Computed values

SCAN+rVV10 predicts that tetragonal ScAg$_5$As (P4/mmm, no. 123) has a volume of the conventional unit cell (Z = 1) of 131.3 Å³.
PET-OMat-S (machine-learned potential) predicts that tetragonal Pt$_6$PbAl (P4/mmm, no. 123) has a conventional cell volume of 130.8 Å³, a number of formula units Z of 1 and a volume per atom of 16.35 Å³.
DFT (PBE) gives monoclinic AlNbP$_2$Cl$_2$ (P2/m, no. 10) a volume of the unit cell (6 atoms) of 116.5 Å³.
DFT-LDA gives La2Ni2GaGe3 (Amm2) a unit cell volume of 293.0 Å³ and a number of formula units Z of 2.
DFT (PBEsol) gives cubic perovskite CaNbO$_3$ (Pm-3m, no. 221) a conventional cell volume of 63.13 Å³ and a number of formula units Z of 1.
PET-OMAD-S+D3(BJ) (machine-learned potential) gives Cd4Te3S (P-43m) a cell volume of 244.3 Å³ and a number of atoms in the cell of 8.
r2SCAN meta-GGA gives trigonal Ca$_3$Al$_2$Si$_4$ (P-3m1, no. 164) a unit-cell volume (Z = 1) of 195.5 Å³ and a volume per atom of 21.72 Å³.
r2SCAN meta-GGA gives InAlN2 (P-4m2) a unit cell volume of 51.22 Å³, a number of formula units Z of 1 and a volume per atom of 12.81 Å³.
r2SCAN meta-GGA predicts that MnFeO2(OH)2 (Fdd2) has a unit-cell volume (64 atoms) of 526.1 Å³.
GFN1-xTB (tight binding) gives hexagonal WNbS$_2$Se$_2$ (P-6m2, no. 187) a volume of the unit cell of 104.2 Å³ and a number of formula units Z of 1.
r2SCAN meta-GGA predicts that orthorhombic CsMoO$_3$Cl (Pnma, no. 62) has a unit cell volume of 549.4 Å³ and a number of formula units Z of 4.
HSE06 hybrid DFT predicts that tetragonal Ba$_2$LaBO$_5$ (I4/mcm, no. 140) has a cell volume of 509.4 Å³ and a number of atoms in the cell of 36.
r2SCAN+rVV10 gives Mg4Bi2O (I4/mmm) a unit-cell volume of 281.1 Å³, a number of formula units Z of 2 and a volume per atom of 20.08 Å³.
DFT (PBEsol) gives Zr4WN5 (R-3m) a unit cell volume (hexagonal axes, 30 atoms) of 341.6 Å³.
HSE06 hybrid DFT gives hexagonal Al$_3$BC (P6$_3$/mmc, no. 194) a unit cell volume (Z = 2) of 124.7 Å³ and a volume per atom of 12.47 Å³.
r2SCAN meta-GGA predicts that tetragonal LiMgRhF$_6$ (P4$_2$nm, no. 102) has a conventional cell volume of 196.6 Å³ and a number of atoms in the cell of 18.
MACE-MPA-0+D3(BJ) (machine-learned potential) gives orthorhombic Sc$_2$O$_2$ClBr (Pmm2, no. 25) a volume of the unit cell of 115.9 Å³, a number of atoms in the cell of 6 and a volume per atom of 19.31 Å³.
HSEsol predicts that CsCuMoSe4 (I-4) has a unit cell volume (Z = 2) of 397.2 Å³.
HSE06 hybrid DFT predicts that Fe4HfSi3 (P4/mmm) has a conventional cell volume (8 atoms) of 89.84 Å³.
vdW-DF-cx predicts that rhombohedral Cd$_2$AlBiO$_6$ (R3, no. 146) has a conventional cell volume (hexagonal axes) of 363.9 Å³ and a number of formula units Z of 3.
vdW-DF-cx predicts that rhombohedral In$_4$GaPSb$_4$ (R3m, no. 160) has a unit-cell volume (hexagonal axes, 30 atoms) of 979.9 Å³ and a volume per atom of 32.66 Å³.
PBE+D3(BJ) gives trigonal InBP$_2$ (P-3m1, no. 164) a unit cell volume of 140.4 Å³, a number of atoms in the cell of 8 and a volume per atom of 17.54 Å³.
MACE-MPA-0 (machine-learned potential) predicts that PbCdTe2 (P3m1) has a conventional cell volume of 170.0 Å³ and a number of atoms in the cell of 4.
r2SCAN meta-GGA predicts that bcc iron has a volume of the unit cell of 23.42 Å³, a number of atoms in the cell of 2 and a volume per atom of 11.71 Å³.
DFT (PBE) predicts that rhombohedral CaCdF$_4$ (R-3m, no. 166) has a unit-cell volume (hexagonal axes, 18 atoms) of 250.3 Å³.
r2SCAN+U predicts that monoclinic Ba$_2$CuMgFe$_2$F$_{14}$ (C2/c, no. 15) has a cell volume of 1050 Å³, a number of formula units Z of 4 and a volume per atom of 13.12 Å³.
revTPSS gives cubic NbCoSi (F-43m, no. 216) a unit cell volume (12 atoms) of 173.6 Å³.
LAK predicts that cubic nickel disilicide (Fm-3m, no. 225) has a volume of the conventional unit cell of 159.1 Å³, a number of formula units Z of 4 and a volume per atom of 13.25 Å³.
r2SCAN meta-GGA predicts that orthorhombic AgCu$_2$Al$_3$In (Amm2, no. 38) has a cell volume (Z = 4) of 444.8 Å³.
MACE-MPA-0 (machine-learned potential) predicts that tetragonal BaZn (P4/mmm, no. 123) has a unit cell volume of 69.14 Å³ and a number of formula units Z of 1.
r2SCAN+rVV10 gives GdHCl2 (P63/mmc) a unit cell volume of 160.2 Å³ and a number of formula units Z of 2.
HSE06 hybrid DFT gives hexagonal MoCo$_5$ (P-62m, no. 189) (remark: doubtful) a volume of the conventional unit cell of 74.90 Å³ and a number of formula units Z of 1.